| Formula | Symmetry | Functional | Hull distance [meV per atom] | Atomisation energy per atom [eV per atom] | Density of states at the Fermi level [per eV per atom] | γ<sub>bare</sub> [mJ/(mol K²)] | ρ<sub>calc</sub> [g/cm³] |
|---|---|---|---|---|---|---|---|
| BaAg<sub>5</sub>In<sub>7</sub> | Imm2 | r2SCAN meta-GGA | 26 | 2.76 | 0.30 | 9.4 | 8.31 |